Within r2SCAN, Ba2CaMoO6 (space group Fm-3m) is found to have a nearest-neighbour bond length d(Mo–O) of 1.92 Å, a nearest-neighbour bond length d(Ca–O) of 2.28 Å and a nearest-neighbour bond length d(Ba–O) of 2.97 Å.

Within r²SCAN+U, Sr2MnV2O8(OH) (space group #4) is found to have a nearest-neighbour bond length d(O–H) of 1.01 Å, a nearest-neighbour bond length d(V–O) of 1.66 Å, a nearest-neighbour bond length d(Mn–O) of 1.92 Å and a nearest-neighbour bond length d(Sr–O) of 2.53 Å.